Simulation summary

We ran r²SCAN+U on triclinic As₂Ba₂CoO₈ (P1̄, triclinic) and found that its total magnetization per formula unit is 0.00 μ_B. When Ba3Ir2Ga3 (Cmcm) is calculated with r²SCAN, the net magnetic moment is 0.00 μB/formula unit. When TiVCo2As2 (P-4m2) is calculated with r²SCAN, the net magnetic moment is 1.00 μB per formula unit. We ran r²SCAN on orthorhombic B₆NaSn (Cmce, orthorhombic) and found that its total spin moment per formula unit is 0.00 μB. We ran r²SCAN on rhombohedral LiO₂Ti₂ (R3̄m, rhombohedral) and found that its total magnetic moment is 0.00 μB/formula unit. When trigonal As₄Cr₃Ni (P3̄m1, trigonal) is calculated with LAK (remark: another spin order may be lower), the net moment is 10.13 μB/formula unit. We ran r²SCAN on tetragonal AlGa₄Mn (I4/mcm, tetragonal) and found that its total spin moment per formula unit is 0.00 μB. We ran r²SCAN+rVV10 on hexagonal Bi₃Ti₅Zn (P6₃/mcm, hexagonal) and found that its magnetic moment is 0.00 μB/formula unit. We ran r²SCAN on tetragonal Ba₂Nb₇O₈Se₂ (I4/mmm, tetragonal) and found that its magnetic moment is 0.00 μB per formula unit. When orthorhombic Ag₂GeO₃ (P2₁2₁2₁, orthorhombic) is calculated with r²SCAN+rVV10, the net magnetic moment is 0.00 μB/formula unit. We ran r²SCAN on G-phase Co₁₆Sc₆Si₇ and found that its magnetic moment is 0.00 μB/formula unit. When orthorhombic CuNb₂O₈Rh (Imm2, orthorhombic) is calculated with r²SCAN+rVV10, the magnetic moment is 2.00 μB per formula unit. We ran r²SCAN on orthorhombic CS₃Sc₄ (Cmmm, orthorhombic) and found that its total magnetic moment per formula unit is 0.00 μB. When orthorhombic Rb₂Te₄Zn₃ (Ibam, orthorhombic) is calculated with r²SCAN+rVV10, the net magnetic moment is 0.00 μB per formula unit. We ran r²SCAN+rVV10 on Rb3Pb2PuS6 (C2/m) and found that its total magnetic moment is 0.00 μB per formula unit. We ran PBE on cubic Ag₂LaMg (Fm3̄m, cubic) and found that its total magnetization per formula unit is 0.00 μ_B.